First-principles data

We ran r2SCAN with HSE06 band edges on the Cd_Ag defect in silver permanganate (space group P21/c, monoclinic) (chemical potentials set by the host's decomposition products) (remark: further charges may be stable) and found that its formation energy with Fermi level at valence band top (charge 0) is 1.05 eV.
We ran r2SCAN with HSE06 band edges on the Si_Zn defect in Ag2ZnSiSe4 (space group I-4, tetragonal) (under the most favorable growth conditions for the defect) and found that its formation energy with Fermi level at valence band top (charge +2) is -0.45 eV, its formation energy with Fermi level at valence band top (charge +1) is 0.95 eV, its formation energy with Fermi level at valence band top (charge 0) is 1.78 eV, its formation energy with Fermi level at valence band top (charge -1) is 4.14 eV and its formation energy with Fermi level at valence band top (charge -2) is 6.33 eV.